DFT results

Calculations on LuTaO<sub>4</sub> (lutetium tantalate) [I-4m2] with PBEsol yield a formation energy of -3.2 eV per atom.

Calculations on K2U3N6 [C2/m] with r²SCAN yield a formation energy of -1.3 eV per atom.

With BEEF-vdW, we obtain for the (001) facet of In<sub>5</sub>Ir<sub>2</sub> [C2/c] (11.4 Å film) (remark: doubtful: it includes the strain energy of another functional's geometry) a surface energy of 1.0 J/m².

With r²SCAN, we obtain for Rh<sub>3</sub>NdB<sub>2</sub> [P6/mmm] (remark: 4f moments left out) a magnetic moment of 0.0 μB per atom.